When Cs2CaYbAs2 in P-4m2, No. 115 is calculated with r²SCAN+rVV10, the interband absorption edge is 0.55 eV, the solar-weighted absorptance of an optically thick sample is 77 %, the VLT (10 nm film) is 78 %, the spectral width of the hyperbolic regime is 0.00 eV and the mean imaginary dielectric constant ε₂ due to interband transitions at wavelengths of 800 to 2500 nm is 2.1.